Calculated properties

1. AlVW (Cmcm): r2SCAN+SOC density of states within about 0.2 eV of the Fermi level 0.405 states/eV per atom